We ran PBEsol on Hf3CoGe2 (space group Pnma) and found that its unit cell volume (24 atoms) is 415.9 Å³.